Simulation summary

Calculations on TaW3Se8 [Imm2] (+1.5% uniaxial strain along [100], other dimensions held) with rev-vdW-DF2 yield a D(E) averaged from about 0.4 eV below to about 0.4 eV above E<sub>F</sub> of 0.302 states/eV per atom, a strain energy E<sub>s</sub> of 2.408 meV per atom and a σ (uniaxial, tension positive) of 2.567 GPa.